DFT results

formula & symmetry & functional & E_f [eV/atom] \\
\hline
MgZrRhTl & F-43m & r²SCAN+rVV10 & -0.34 \\
tetragonal LiScIn2 & P4/mmm & PBEsol & -0.42 \\